CdGeN₂ (cadmium germanium nitride) (space group I4̄2d, No. 122) (at 600 kelvin) was studied in r2SCAN, where its lattice thermal conductivity (a) equals 12 W/(m K), its lattice thermal conductivity (b) equals 12 W/(m K) and its lattice thermal conductivity (c) equals 11 W/(m K).
Within r2SCAN, tetragonal triiron boride (space group I4̄, No. 82) (at 300 kelvin) (remark: metallic, and in good metals electrons carry most of the heat; the lattice part leaves out scattering by electrons, so may be too high) is found to have a lattice thermal conductivity of 10 W/(m K), an isotopically pure lattice thermal conductivity of 10 W/(m K), a lattice thermal conductivity in 100 nm grains of 6.6 W/(m K), a lattice thermal diffusivity of 2.9 mm²/s, an isochoric heat capacity of 3.53 MJ/(m³ K) and a heat capacity weighted anharmonic linewidth percent of frequency of 0.89.